Calculated properties

compound  space group  case  method  remark  result
Ti3Ni4Sb4  I-42m  (110) surface, ending in TiNi2Sb2 over Ni, from the bulk band edges  r²SCAN  -  surface ionisation energy 4.70 eV
intermetallic YCo  R-3m  -  r2SCAN+rVV10  -  distance between nearest cobalt atoms 2.25 Å; dNN(Y–Co) 2.90 Å
C6H6MnO6S  Pnma  -  r2SCAN+rVV10  -  second-order elastic constant C11 25.8 GPa; second-order elastic constant C12 22.8 GPa; second-order elastic constant C13 18.7 GPa; second-order elastic constant C22 112 GPa; second-order elastic constant C23 25.9 GPa; second-order elastic constant C33 34.1 GPa
orthorhombic CaTiO3(001) on orthorhombic ZnAs(010)  -  -  r2SCAN+rVV10  -  W_sep 0.71 J/m^2; closest atomic contact across the interface 1.97 Å; dipole potential step across the interface -0.91 eV
Sc6TeSSe  Cm  -  GGA-PBEsol  doubtful: the average over energy may be far from the value at the Fermi level itself, and can even change the other way  DOS within ~0.2 eV of EF 0.851 states/eV per atom
intermetallic NdCuAl  P-62m  -  r²SCAN  -  wavelength of the dip in R(λ) 400 nm; minimum reflectance of the dip 48 %
CdIn2SiAs4  I-42m  conduction-band electrons  HSE06 with spin–orbit coupling  -  maximum S²σ/τ at 900 K for abs(S) ≥ 100 μV/K 4.8 ×10¹⁰ W/(m K² s)
Nb4AlGeC2  P-6m2  (11-20) face, 4.7 Å thin film  HSE  doubtful  DOS within ~0.2 eV of EF 0.260 states/eV per atom
potassium copper chloride KCu6Cl12  R-3  -  r2SCAN+rVV10  -  computed energy band gap 0.00 eV
bismuth uranium sulfide BiUS4  P2/m  -  r2SCAN+rVV10 shifted to the HSE06 gap  -  refractive index in the long-wavelength limit 2.73; high-frequency dielectric constant ε∞ 7.44; real part of the complex refractive index at 589 nm 2.97; long-wavelength Δn 0.498; birefringence Δn at 589 nm 0.644; direct absorption onset at α = 1 μm⁻¹ 2.65 eV
K2BaGeSe4  I-42m  -  r2SCAN+rVV10  -  dNN(Ge–Se) 2.39 Å; dNN(Ba–Se) 3.19 Å; dNN(K–Se) 3.19 Å
intermetallic Fe2Ni  Pnma  -  r²SCAN  -  Fe 3d partial density of states at the Fermi level per eV per Fe atom 0.54; Ni 3d partial density of states at the Fermi level per eV per Ni atom 0.48
CsCl-type TiPd  -  external pressure of 2.5 GPa  HSE  -  computed energy band gap 0.00 eV
largely disordered VZr on amorphous Al2O3 with 2 O/nm² between them  -  -  r2SCAN with HSE06 band edges  a learned potential made the glass; doubtful  hole barrier height 5.029 eV
GeSb4S7  P2_1/m  Te_{Sb}, Wyckoff position 2e (0.42, 0.25, 0.88), at the chemical potential limit most favorable to the defect  r2SCAN+rVV10 with HSE06 band edges  -  defect formation energy of the +1 charge state for EF at the valence band edge 0.48 eV; defect formation energy of the 0 charge state for EF at the valence band edge 1.87 eV; defect formation energy of the -1 charge state for EF at the valence band edge 2.91 eV
hexagonal ε-NbN  -  -  r²SCAN  -  EFG tensor eigenvalue Vzz for Nb 1.75 ×10²¹ V/m²; EFG asymmetry parameter η at the Nb site 0.00; magnitude of CQ(Nb) 13.6 MHz; Nb NQR frequency ν_NQR (highest line) 2.26 MHz